DFT results

Q: What does DFT (r2SCAN) give for the (110) facet of TaZn8 in I4/mmm, tetragonal (11.6-Å-thick slab)?
A: The work function φ is 4.29 eV.

Q: What does PBEsol+DMFT at 600 K with a fixed double counting give for Ni2Pd6B in Fm-3m, cubic (double counting: fixed, bands: pbesol, kelvin: 600)?
A: The magnetic-ion contribution to the states at the poorer edge of the DMFT gap (0 if there is no gap or a wide band sets it) is 0.00 %.